First-principles data

When MgBe2Cl6 [Pbcn, no. 60] is calculated with hybrid DFT (HSE06), the conventional cell volume (Z = 4) is 789.5 Å³.